Al3 Fe2 Mn1 [No. 123]
functional: r2SCAN
remark: doubtful: it relaxed to a cell whose proportions differ from the given one's by over 8%
volume of the conventional unit cell: 78.64 Å³
number of atoms in the cell: 6

Cd4 S1 Se1 Te2 [No. 156]
functional: OFR2
volume of the conventional unit cell: 242.3 Å³
number of formula units Z: 1
volume per atom: 30.28 Å³

ZnFeF5 [C2/c]
functional: r²SCAN+U+rVV10
volume of the conventional unit cell (Z = 4): 343.0 Å³

B2 Er1 Ni2 [No. 15]
functional: r2SCAN
volume of the conventional unit cell: 235.2 Å³
number of atoms in the cell: 20